Calculated properties

compound, space group, theory, result
beta-GaSe, #194, r²SCAN+D3(BJ), volume of the conventional unit cell (Z = 4) 196.2 Å³
PtNi3, #123, PET-OMat-S (machine-learned potential), volume of the conventional unit cell (Z = 1) 48.47 Å³; volume per atom 12.12 Å³
La2Ni2O5, #84, GGA-PBEsol, volume of the conventional unit cell 230.5 Å³; number of formula units Z 2
CsRbBi2S4, C2, PET-OMat-S (machine-learned potential), volume of the conventional unit cell (16 atoms) 602.9 Å³; volume per atom 37.68 Å³
Li5Sr2Al5, Pmmm, r²SCAN+rVV10, volume of the conventional unit cell (12 atoms) 251.8 Å³
CsLaSeTe, R3m, HSE, volume of the conventional unit cell (hexagonal axes) 476.9 Å³; number of atoms in the cell 12
NaMgBO3, #15, r²SCAN+D3(BJ)-ATM, volume of the conventional unit cell 234.9 Å³; number of formula units Z 4
Cu2CdSnTe4, #39, GGA-PBEsol, volume of the conventional unit cell (Z = 4) 946.0 Å³; volume per atom 29.56 Å³
AuTe2Br, #63, r²SCAN+D4, volume of the conventional unit cell (Z = 4) 466.9 Å³
Sn3S2I2, #12, HSEsol, volume of the conventional unit cell 460.5 Å³; number of formula units Z 2
LaHg2, #191, WC, volume of the conventional unit cell 75.97 Å³; number of formula units Z 1
PbTiO3, #11, r²SCAN, volume of the conventional unit cell 153.2 Å³; number of atoms in the cell 10; volume per atom 15.32 Å³
HfNi4Cu, #186, r²SCAN, volume of the conventional unit cell (12 atoms) 146.9 Å³; volume per atom 12.24 Å³
CuIn4Sb4S, #160, r²SCAN, volume of the conventional unit cell (hexagonal axes) 946.3 Å³; number of formula units Z 3; volume per atom 31.54 Å³
9R perovskite BaSiO3, -, r²SCAN, "volume of the conventional unit cell (hexagonal axes, Z = 9) 532.8 Å³"
Hf5ZrAlAs2, #38, HISS, volume of the conventional unit cell 352.0 Å³; number of atoms in the cell 18
TiSnSe3, #11, r²SCAN+rVV10, volume of the conventional unit cell (Z = 2) 244.2 Å³
Ba2YF7, #14, r²SCAN, volume of the conventional unit cell 663.2 Å³; number of atoms in the cell 40
Cs2AuH2, I4/mmm, r²SCAN+rVV10, volume of the conventional unit cell (10 atoms) 364.1 Å³
CrFeCo3Cu3, #115, MACE-MPA-0 (machine-learned potential), volume of the conventional unit cell (8 atoms) 92.93 Å³
V8Ga, #139, r²SCAN, volume of the conventional unit cell (Z = 2) 243.9 Å³
PtTiGeSi, #99, TM, volume of the conventional unit cell 59.73 Å³; number of atoms in the cell 4
LiCuSc2Se4, #121, OFR2, volume of the conventional unit cell (Z = 2) 392.3 Å³
SrMg6La5, #71, GGA-PBEsol, volume of the conventional unit cell (24 atoms) 733.6 Å³